Formula & Space group & Method & Result \\
\hline
ruthenium phosphide RuP3 & Im-3, No. 204 & r2SCAN & cell volume (32 atoms) 518.1 Å³; volume per atom 16.19 Å³ \\
zinc indium sulfide Zn2In2S5 & R3m, No. 160 & r2SCAN+rVV10 & conventional cell volume (hexagonal axes) 588.3 Å³; number of formula units Z 3 \\
Ca2GeO6Ti & R-3, No. 148 & HSE06 & unit cell volume (hexagonal axes) 321.6 Å³; number of formula units Z 3 \\
AlNa3O8P2 & C2/c, No. 15 & r2SCAN & cell volume 599.8 Å³; number of formula units Z 4 \\